- Hf₉Re₄Se (P6₃/mmc, hexagonal): r2SCAN cell volume (28 atoms) 554.4 Å³
- Pd₃RhSe₈ (R3̄m, rhombohedral): r²SCAN+rVV10 cell volume (hexagonal axes) 773.3 Å³, number of atoms in the cell 36, volume per atom 21.48 Å³
- stannite Cu2CdSiTe4 (I-42m): HSE06 cell volume (Z = 2) 452.3 Å³
- chalcopyrite CuGaTe₂: r2SCAN cell volume (16 atoms) 439.7 Å³
- CsCl-type LiAg (Pm3̄m, cubic): r2SCAN cell volume (2 atoms) 30.99 Å³
- AlB3P2As2 (P3m1): r2SCAN cell volume (8 atoms) 117.0 Å³
- Dy₂CoMnO₆ (P2₁/m, monoclinic): r2SCAN cell volume (20 atoms) 216.8 Å³
- La4Au3Pb (Pmm2): PBEsol cell volume (8 atoms) 224.9 Å³
- FeSCl (Pca21): r²SCAN+rVV10 cell volume (Z = 4) 276.8 Å³, volume per atom 23.07 Å³
- TiV₂CrN₄ (R3m, rhombohedral): PET-OMat-S (machine-learned potential) cell volume (hexagonal axes) 215.2 Å³, number of formula units Z 3
- ScMnC₂ (R3̄m, rhombohedral): PBEsol cell volume (hexagonal axes) 118.3 Å³, number of formula units Z 3
- InGaAl₂O₆ (Cm, monoclinic): PBEsol cell volume 218.6 Å³, number of formula units Z 2
- HfNiSi₂ (Pmn2₁, orthorhombic): PET-OMat-S (machine-learned potential) cell volume (Z = 2) 113.7 Å³
- Ga₄PSb₃ (P4̄3m, cubic): rMS-RPBEl cell volume 214.2 Å³, number of formula units Z 1
- Ni₄CuIn₅ (P4/m, tetragonal): LDA cell volume 145.6 Å³, number of formula units Z 1
- TiRuTe (F4̄3m, cubic): r2SCAN cell volume 227.3 Å³, number of formula units Z 4
- NbCrAlC (P6̄m2, hexagonal): r2SCAN cell volume 102.5 Å³, number of formula units Z 2
- B3P2As (P3m1): PET-OMAD-S (machine-learned potential) cell volume (6 atoms) 73.37 Å³, volume per atom 12.23 Å³
- LaCoAs (I4₁md, tetragonal): r2SCAN cell volume 254.8 Å³, number of atoms in the cell 12, volume per atom 21.23 Å³
- Cs₂Cd₂SSe₂ (C2/m, monoclinic): PET-OMAD-S (machine-learned potential) cell volume 455.2 Å³, number of formula units Z 2, volume per atom 32.51 Å³
- ScGa₃InN₅ (Imm2, orthorhombic): PBEsol cell volume 209.5 Å³, number of formula units Z 2
- TaMo₂ (P3̄m1, trigonal): EAM (force field) cell volume (Z = 1) 48.87 Å³, volume per atom 16.29 Å³
- HfWCN (Pmn21): LDA cell volume (8 atoms) 86.72 Å³, volume per atom 10.84 Å³
- BaAgGe₃ (Fmm2, orthorhombic): HSE06 cell volume (Z = 4) 460.8 Å³
- Ra₂ScPaO₆ (Fm3̄m, cubic): r2SCAN cell volume (Z = 4) 644.8 Å³, volume per atom 16.12 Å³
- Bi₃SbTe₆ (P2₁/m, monoclinic): r2SCAN cell volume 741.6 Å³, number of atoms in the cell 20
- HfAg₄ (I4/mmm, tetragonal): PBEsol (remark: doubtful: it relaxed to a cell whose proportions differ from the given one's by over 8%) cell volume 175.3 Å³, number of atoms in the cell 10
- Sr₁₁GaSb₉ (Iba2, orthorhombic): r²SCAN+rVV10 cell volume (Z = 4) 2835 Å³
- NbSeCl (P63mc): r²SCAN+rVV10 cell volume (6 atoms) 125.8 Å³
- HgFeI₄ (I222, orthorhombic): r²SCAN+U+rVV10 cell volume (12 atoms) 467.2 Å³, volume per atom 38.93 Å³
- Ti₂CuAl (P4/mmm, tetragonal): PBE cell volume 61.25 Å³, number of atoms in the cell 4
- β-Li₃AsO₄: r2SCAN cell volume 165.8 Å³, number of atoms in the cell 16